Simulation summary

At the PBEsol, with HSE06's band energies level, InAlTe3 (Cc) shows a momentum relaxation time of holes of 14 fs, a hole mobility from full matrix elements, along the best axis of 81 cm²/(V s), a size of the Seebeck coefficient with 10¹⁸ holes per cm³, by that model of 460 μV/K, a holes' density-of-states mass on HSE06's bands of 0.99 mₑ, a weighted electron mobility, the mobility times the density-of-states mass to the power 3/2 of 53 cm²/(V s) and a weighted hole mobility, the mobility times the density-of-states mass to the power 3/2 of 41 cm²/(V s). At the PBEsol, with HSE06's band energies level, zincblende GaN (#216) shows a momentum relaxation time of holes of 55 fs, a hole mobility from full matrix elements, along the best axis of 98 cm²/(V s), a size of the Seebeck coefficient with 10¹⁸ holes per cm³, by that model of 580 μV/K, a holes' density-of-states mass on HSE06's bands of 2.44 mₑ, a weighted electron mobility, the mobility times the density-of-states mass to the power 3/2 of 180 cm²/(V s) and a weighted hole mobility, the mobility times the density-of-states mass to the power 3/2 of 370 cm²/(V s). At the PBEsol, with HSE06's band energies level, cubic AlN (#216) shows a momentum relaxation time of holes of 20 fs, a hole mobility from full matrix elements, along the best axis of 26 cm²/(V s), a size of the Seebeck coefficient with 10¹⁸ holes per cm³, by that model of 700 μV/K, a holes' density-of-states mass on HSE06's bands of 7.01 mₑ, a weighted electron mobility, the mobility times the density-of-states mass to the power 3/2 of 390 cm²/(V s) and a weighted hole mobility, the mobility times the density-of-states mass to the power 3/2 of 480 cm²/(V s).